Computed values

Y3Se2SF3 [R32] / HSE06 / conventional cell volume (hexagonal axes, 27 atoms) 477.6 Å³
Ag3Ga2InSe6 [C2/m] / PET-MAD-S 1.6 (machine-learned potential) / unit cell volume 504.6 Å³ / number of atoms in the cell 24
HfN3NbZr [P3m1] / PBEsol / unit cell volume 67.13 Å³ / number of formula units Z 1
PbSeSn4Te4 [I4mm] / r2SCAN / unit-cell volume (Z = 2) 646.9 Å³ / volume per atom 32.34 Å³
C12H10N2O7S2Zn2 [P-1] / r2SCAN+rVV10 / volume of the conventional unit cell (Z = 2) 704.2 Å³
Br6CdSn [R3] / PET-OMAD-S+D3(BJ) (machine-learned potential) / volume of the conventional unit cell (hexagonal axes, 24 atoms) 686.0 Å³
LaNi2Pd2Pt [Cmmm] / MACE-MPA-0 (machine-learned potential) / conventional cell volume (Z = 2) 208.4 Å³
BaCa2Zn [P4/mmm] / HSE06 / unit-cell volume (Z = 1) 155.8 Å³
IrSbTh [P-62m] / r2SCAN / volume of the unit cell (Z = 3) 209.2 Å³
C2Sc2Ta [C2/c] / PBEsol / unit cell volume (20 atoms) 283.9 Å³ / volume per atom 14.19 Å³
In2O5Zn2 [R3m] / r2SCAN / cell volume V (hexagonal axes) 348.0 Å³ / number of atoms in the cell 27 / volume per atom 12.89 Å³
Ba3W2O8 [R-3m] / PBE / unit cell volume (hexagonal axes) 696.9 Å³ / number of formula units Z 3
CrMoN4W2 [Cm] / PBE (remark: doubtful) / unit cell volume 156.0 Å³ / number of formula units Z 2
As4CdMgPb2 [I-4] / r2SCAN / unit cell volume 473.6 Å³ / number of formula units Z 2
SnO2 [P42/nmc] / AM05 / cell volume (Z = 2) 69.69 Å³
Cs3BaCu4(SO4)8 [P1] / r2SCAN+U / cell volume V 695.0 Å³ / number of atoms in the cell 48
AsO2Cl3 [Pc] / r2SCAN+D4 / unit cell volume 298.8 Å³ / number of atoms in the cell 12
Ag2Al [I4/mmm] / PBEsol / cell volume 95.98 Å³ / number of atoms in the cell 6 / volume per atom 16.00 Å³
orthorhombic zinc germanium nitride [Pna2_1] / PBEsol / volume of the unit cell (16 atoms) 181.1 Å³ / volume per atom 11.32 Å³
Ru2B3 [P63/mmc] / LDA / cell volume V 91.01 Å³ / number of formula units Z 2
BaCoLi2O4 [I-42m] / r2SCAN+U / unit-cell volume (Z = 2) 207.4 Å³
Zr15ReO32 [P1] / r2SCAN / conventional cell volume 565.9 Å³ / number of formula units Z 1
O2Rb2Sn [P2_12_12_1] / PBE / volume of the conventional unit cell 517.6 Å³ / number of atoms in the cell 20
BeSi5As2 [P-4m2] / r2SCAN / unit cell volume (Z = 1) 156.5 Å³